DFT results

With LDA, we obtain for mercury incorporated on the gallium sublattice (HgGa) in Y2Zn4GaAl3 (P-4m2) (1 out of 4) a density of states within about 0.4 eV of the Fermi level of 0.283 states/eV per atom.

With r²SCAN, we obtain for W2FePd (P4/nmm) a largest atomic moment of 3.08 μB, a magnetisation of 0.00 T, a size of the spin polarisation at Fermi level of 0.00 % and a lead of parallel spins over the best other order of -5 meV per magnetic atom.

With HSE06 + spin-orbit coupling, we obtain for p-type carriers in HgTeO3 (P-1) a highest power factor over relaxation time (300 K) of 8.4 ×10¹⁰ W/(m K² s), a highest power factor over relaxation time (600 K) of 17 ×10¹⁰ W/(m K² s) and a highest power factor over relaxation time (900 K) of 22 ×10¹⁰ W/(m K² s).

Calculations on Cu2AuZn2 (C2/m) with r²SCAN yield an elastic constant (C44) of 74.4 GPa, an elastic constant (C55) of 40.2 GPa, an elastic constant (C66) of 73.2 GPa, an elastic constant (C15) of 18.7 GPa, an elastic constant (C25) of -9.5 GPa and an elastic constant (C35) of -4.4 GPa.

With r²SCAN, we obtain for Sr2ZnAl6 (C2/m) a density of states within about 0.2 eV of the Fermi level of 0.335 states/eV per atom.

With r²SCAN, we obtain for Y2Si4CN6 (P21/c) (at 600 K) a frequency below which heat is carried in 100 nm grains (50%) of 171 cm-1 and a frequency below which heat is carried in 100 nm grains (90%) of 614 cm-1.

Calculations on Mn3As (I-4) with r²SCAN yield a volume of 15.2 Å³/atom.

With r²SCAN, we obtain for Mn_i diffusion in AlN (q=+1) (remark: The lowest form's or the saddle's largest moves, in the smaller cell and then in HSE06, add up to over 0.8 Å, so HSE06's value is less sure; At the highest saddle the closed shell isn't the lowest electronic state; If the spin changes on the way, to 4 unpaired electrons, the barrier in r2SCAN could be as low as 0.92 eV; If the spin changes on the way, to 4 unpaired electrons, the barrier in HSE06 could be as low as 0.72 eV; If the spin changes on the way, to 2 unpaired electrons, the barrier in r2SCAN in the smaller cell could be as low as 1.69 eV) a migration barrier (within the (0 0 1) plane) of 3.19 eV and a upper bound on the migration barrier (in all three dimensions) of 4.13 eV.

Calculations on Sr3CrN4 (Pnma) with r²SCAN yield a computed least direct gap of 1.90 eV.

With r²SCAN, we obtain for BaMg4Ag2Zn (R-3m) a shear modulus of 21.8 GPa, a Young's modulus of 54.7 GPa, a Poisson ratio of 0.25, a density of 4.37 g/cm³, a hydrostatic bulk modulus of 36.1 GPa and a universal anisotropy index of 1.4.

Calculations on La2Cu4GeSbP2 (I212121) with HSE yield an energy of formation of -0.74 eV/atom.

Calculations on Ti3Ga2Al3 (Pmmm) with r²SCAN yield a plasma frequency of 3.81 eV, a rms Fermi velocity of 4.40 ×10⁵ m/s, a resistivity times mean free path of 16.1 ×10⁻¹⁶ Ω m², a lowest plasma frequency of 3.41 eV, a highest plasma frequency of 4.21 eV and a resistivity times mean free path along best axis of 14.0 ×10⁻¹⁶ Ω m².

Calculations on WMoIr2Ru4 (Amm2) with GGA-PBEsol yield an energy of formation of -0.22 eV/atom.

With r²SCAN, we obtain for RaPd(SeO3)2 (C2/c) an energy above hull of 2 meV/atom, a cohesive energy of 4.13 eV/atom, a density of 5.42 g/cm³ and a formation energy with spin-orbit coupling of -1.365 eV/atom.

With r2SCANh, we obtain for PdGa15RhSn7O40 (P1) a computed band gap of 2.10 eV.

With PBEsol+DMFT, we obtain for OsRuSb4 (P2/m) a largest lasting moment of a d shell in the paramagnet of 0.000 μB and a largest instantaneous moment of a d shell of 1.402 μB.

Calculations on Tb3GaO6 (Cmc21) with r²SCAN (remark: signs depend on the cell's orientation) yield an electrons' part of the Pockels coefficient (r33) of 0.47 pm/V, an electrons' part of the Pockels coefficient (r23) of -0.24 pm/V, an electrons' part of the Pockels coefficient (r51) of -0.30 pm/V, an electrons' part of the Pockels coefficient (r13) of -0.31 pm/V and an electrons' part of the Pockels coefficient (r42) of -0.23 pm/V.

Calculations on paramelaconite (Cu4O3) with Boltzmann equation in r2SCAN+U yield a share of the lattice thermal conductivity that is tunnelling between modes at 300 K by the Boltzmann equation in r2SCAN+U of 2.40 % and a mean width of the phonons, as a share of their frequency, at 300 K by the Boltzmann equation in r2SCAN+U of 1.01 %.

Calculations on ZrCoP (P21/m) with r²SCAN yield a states at the Fermi level per eV per atom of its element (Zr 4d) of 0.39, a states at the Fermi level per eV per atom of its element (Co 3d) of 0.53 and a states at the Fermi level per eV per atom of its element (P 3p) of 0.075.

With HSE, we obtain for Ta3Nb3As3Sb2P (C2) (-1.5% isotropic strain within the (001) plane) a computed band gap of 0.00 eV.

Calculations on Zr3TaW8 (P3m1) with EAM (force field) yield a bulk modulus of 223 GPa.

Calculations on Ta2PtTe7 (C2/m) with r2SCAN+rVV10 yield a states at the Fermi level of 0.15 per eV per atom.

With HSE06@PBE, we obtain for In5Ga3Se8 (P3m1) a computed band gap of 1.10 eV.

Calculations on RhSF (P21/c) with r²SCAN yield an elastic constant (C44) of 65.7 GPa, an elastic constant (C55) of 39.2 GPa, an elastic constant (C66) of 62.5 GPa, an elastic constant (C15) of 15.1 GPa, an elastic constant (C25) of 4.7 GPa and an elastic constant (C35) of 23.5 GPa.

Calculations on Cu3Mn3S8 (R-3m) with r²SCAN yield a mean Bader basin volume (Cu) of 12.3 Å³, a mean Bader basin volume (Mn) of 9.3 Å³ and a mean Bader basin volume (S) of 21.4 Å³.

With r²SCAN, we obtain for Co2PdZn2 (P41212) a largest atomic moment of 1.81 μB, a magnetisation of 0.61 T, a size of the spin polarisation at Fermi level of 45 % and a lead of parallel spins over the best other order of 25 meV per magnetic atom.

Calculations on Y2Si2O7 (Pnma) (calculated at 300 K) with r²SCAN yield a median free path (heat carriers) of 51 nm, a median speed (heat carriers) of 3.6 km/s and a median lifetime (heat carriers) of 13 ps.

Calculations on mercury on the rhodium site (HgRh) in HgRh2Se4 (Fd-3m) with r2SCAN with HSE06 band edges (remark: further charges may be stable) yield a transition level above valence band (+1/-1) of 0.26 eV and a transition level below conduction band (+1/-1) of 0.69 eV.

With r²SCAN, we obtain for the (001) surface of Ca2NiN2 (I4/mmm) (ending in Ca over N) a surface energy of 0.87 J/m2.

Calculations on C7H5P (Pc) with HSE06+BSE (remark: doubtful: the cell may not be fully relaxed) yield a binding energy of the lowest direct exciton of 1.652 eV.

With r²SCAN, we obtain for V3Mn2Ru (P4/mmm) a resistivity times mean free path along worst axis of 16.6 ×10⁻¹⁶ Ω m² and a spin polarisation of current of 41 %.

With r2SCAN+rVV10 with HSE06 band edges, we obtain for zirconium incorporated on the scandium sublattice (ZrSc) in ScSbSe3 (R3m) (under the most favorable growth conditions for the defect) (remark: further charges may be stable) a formation energy with Fermi level at valence band top (charge +1) of -0.24 eV, a formation energy with Fermi level at valence band top (charge -1) of 1.28 eV and a formation energy with Fermi level at valence band top (charge -2) of 2.39 eV.